- monoclinic ZrO₂ (space group P2₁/c, #14), F-Nb pair (FO–NbZr): PBE0 pair binding energy ((F_{O}-Nb_{Zr})²⁺ from F_{O}⁺ + Nb_{Zr}⁺, isolated defects minus complex) -0.30 eV, pair binding energy ((F_{O}-Nb_{Zr})⁺ from F_{O}⁺ + Nb_{Zr}⁰, isolated defects minus complex) 0.01 eV, pair binding energy ((F_{O}-Nb_{Zr})⁰ from F_{O}⁺ + Nb_{Zr}⁻, isolated defects minus complex) 0.37 eV